Simulation summary

Within r²SCAN, Sr2IrPtIn4 (Amm2, no. 38) is found to have a number of electrons in occupied 5p states per In atom of 2.3 and an occupied In 5p band centre relative to EF of -2.75 eV.
Within r²SCAN, Ca3AlN3 (P21/c, no. 14) (at 300 K) is found to have a phonon frequency below which 50% of the heat is carried for a grain size of 100 nm of 87 cm^-1 and a phonon frequency below which 90% of the heat is carried for a grain size of 100 nm of 271 cm^-1.
Electrons in DyAs (Fm-3m) was studied in HSE06, where its absolute Seebeck coefficient S(T = 600 K) at doping level N = 1e+18 cm⁻³ equals -10 uV/K, its absolute Seebeck coefficient S(T = 600 K) at doping level N = 1e+19 cm⁻³ equals -11 uV/K, its absolute Seebeck coefficient S(T = 600 K) at doping level N = 1e+20 cm⁻³ equals -13 uV/K and its absolute Seebeck coefficient S(T = 600 K) at doping level N = 1e+21 cm⁻³ equals -25 uV/K.
Within r²SCAN, Ca2PdCu3Sn4 (P-4m2, no. 115) is found to have a small-sphere absorption in water over the 400–700 nm range of 25 μm²/μm³ and a small-sphere absorption in water over the 700–1350 nm range of 4.5 μm²/μm³.
Ba2PtIn2 (C2/m, no. 12) was studied in r²SCAN, where its NN Pt–In separation equals 2.78 angstrom and its NN Ba–Pt separation equals 3.33 angstrom.
La2ZnO4 (Pnma, no. 62) was studied in r²SCAN, where its magnetic moment equals 0.00 μB per atom.
Sc3MoRu4 (R-3m, no. 166) was studied in r²SCAN, where its CIE L* equals 81, its CIELAB a* equals 0.00, its b* coordinate in CIELAB colour space equals 2 and its C* value in CIELAB color space equals 2.
Within r²SCAN, TaPd (P4/nmm, no. 129) is found to have a bulk modulus B0 of 221 GPa.